r²SCAN+rVV10 gives rhombohedral NiAuTe2 (No. 166) a unit-cell volume (hexagonal axes, Z = 3) of 295.7 Å³.
DFT (r2SCAN) gives tetragonal HfTaRu2 (No. 123) a volume of the unit cell (4 atoms) of 65.04 Å³ and a volume per atom of 16.26 Å³.
optB88-vdW predicts that monoclinic LuTaS4 (No. 15) has a unit cell volume of 502.5 Å³, a number of atoms in the cell of 24 and a volume per atom of 20.94 Å³.
SOGGA gives tetragonal CsLiCdTe2 (No. 119) a unit cell volume of 321.0 Å³ and a number of formula units Z of 2.
DFT (LDA) predicts that tetragonal Pt3Si (No. 140) has a unit-cell volume of 228.0 Å³ and a number of formula units Z of 4.
DFT (r2SCAN) predicts that Ca2ScAlO (P4/mmm) has a unit-cell volume (Z = 1) of 101.1 Å³.
PBE+D3(BJ) predicts that monoclinic InCu7O4 (No. 10) has a cell volume (12 atoms) of 170.1 Å³.
DFT-PBEsol predicts that DyY2PdIn5 (Amm2) has a cell volume V (18 atoms) of 422.1 Å³.
MACE-MPA-0 (machine-learned potential) predicts that AuBiCo6In4 (P3m1) has a unit-cell volume (Z = 1) of 207.1 Å³ and a volume per atom of 17.26 Å³.
SCAN gives trigonal Mg2ZnO3 (No. 156) (remark: doubtful: the cell isn't fully relaxed) a volume of the conventional unit cell of 140.7 Å³ and a number of atoms in the cell of 12.
DFT-PBEsol predicts that cubic TaCo2 (No. 227) has a cell volume V of 292.5 Å³ and a number of formula units Z of 8.
MACE-MPA-0 (machine-learned potential) gives Ag2AuSbTe4 (I-42m) a unit cell volume of 543.2 Å³, a number of atoms in the cell of 16 and a volume per atom of 33.95 Å³.
r²SCAN50 gives rhombohedral SrAlInSnO6 (No. 146) a unit cell volume (hexagonal axes, 30 atoms) of 351.8 Å³.
MACE-MPA-0 (machine-learned potential) gives tetragonal Ba6In4O10TeSe (No. 139) a conventional cell volume of 882.7 Å³, a number of atoms in the cell of 44 and a volume per atom of 20.06 Å³.
DFT (r2SCAN) predicts that orthorhombic trinickel boride (No. 62) has a cell volume (16 atoms) of 147.0 Å³.
DFT-PBE predicts that Sm6Co2Al (Immm) has a cell volume (36 atoms) of 936.4 Å³.
DFT-PBEsol gives SiGe5P8 (Cc) a cell volume V of 1188 Å³ and a number of formula units Z of 4.
r²SCAN+U gives orthorhombic Al2Ti3O5 (No. 51) a unit cell volume (Z = 2) of 210.8 Å³.
DFT-PBEsol predicts that monoclinic YInAlN3 (No. 12) has a cell volume (Z = 4) of 288.1 Å³.
PET-MAD-S 1.6 (machine-learned potential) predicts that orthorhombic Ga3AlN4 (No. 65) has a conventional cell volume (16 atoms) of 145.2 Å³.
hybrid DFT (HSE06) predicts that CdGe2ZnO4 (Pm) has a cell volume V of 119.8 Å³ and a number of atoms in the cell of 8.
DFT-PBEsol gives rhombohedral palladium (No. 166) a unit cell volume (hexagonal axes, 9 atoms) of 131.1 Å³ and a volume per atom of 14.57 Å³.
hybrid DFT (HSE06) predicts that rhombohedral LiYS2 (No. 166) has a unit cell volume (hexagonal axes, Z = 3) of 243.0 Å³ and a volume per atom of 20.25 Å³.
rSCAN predicts that monoclinic SnGeSi6 (No. 6) has a cell volume V (8 atoms) of 176.1 Å³.
SevenNet-0 (machine-learned potential) gives orthorhombic UCr2 (No. 74) a unit cell volume of 181.4 Å³, a number of formula units Z of 4 and a volume per atom of 15.12 Å³.
r²SCAN-L gives orthorhombic Al2BAs2Sb (No. 44) a conventional cell volume of 256.3 Å³ and a number of atoms in the cell of 12.
rev-vdW-DF2 gives cubic NbV3C4 (No. 221) a conventional cell volume (Z = 1) of 76.49 Å³.
DFT (r2SCAN) gives tetragonal Sc33GeN31 (No. 99) a unit cell volume of 766.3 Å³, a number of formula units Z of 1 and a volume per atom of 11.79 Å³.
PET-OMAD-S+D3(BJ) (machine-learned potential) predicts that hexagonal AlGa3B4N4P4 (No. 187) has a cell volume V of 223.3 Å³ and a number of atoms in the cell of 16.
rVV10 predicts that C26H18N4Ni (Cmc21) has a unit cell volume of 1802 Å³ and a number of formula units Z of 4.
rev-vdW-DF2 gives rhombohedral GeBi2Te4 (No. 166) a cell volume V (hexagonal axes, Z = 3) of 682.5 Å³.
DFT (r2SCAN) gives cubic CoRh2Cd (No. 225) a unit cell volume (Z = 4) of 235.4 Å³.